First-principles data

| formula | symmetry | functional | result |
|---|---|---|---|
| CuAu9In2 | P4/mmm | r2SCAN | Cu-site Vzz 0.50 ×10²¹ V/m²; asymmetry parameter η of the Cu EFG tensor 0.00; Cu quadrupolar coupling constant CQ (absolute value) 2.64 MHz; highest pure quadrupole resonance frequency of copper 1.32 MHz; In-site Vzz 0.34 ×10²¹ V/m²; asymmetry parameter η of the In EFG tensor 0.00 |
| Sr4Ga2Bi5 | P2/m | r²SCAN+rVV10 | Ga-site Vzz 4.70 ×10²¹ V/m²; asymmetry parameter η of the Ga EFG tensor 0.96; Ga quadrupolar coupling constant CQ (absolute value) 19.4 MHz; highest pure quadrupole resonance frequency of gallium 11.1 MHz |
| AcTc2O8Br | C2/m | r2SCAN | Br-site Vzz 11.1 ×10²¹ V/m²; asymmetry parameter η of the Br EFG tensor 0.05; Br quadrupolar coupling constant CQ (absolute value) 83.1 MHz; highest pure quadrupole resonance frequency of bromine 41.6 MHz |
| NaMnInCl4 | P2_1/m | r²SCAN+U+rVV10 | Na-site Vzz -0.47 ×10²¹ V/m²; asymmetry parameter η of the Na EFG tensor 0.59; Na quadrupolar coupling constant CQ (absolute value) 1.18 MHz; highest pure quadrupole resonance frequency of sodium 0.622 MHz; Mn-site Vzz -1.93 ×10²¹ V/m²; asymmetry parameter η of the Mn EFG tensor 0.56 |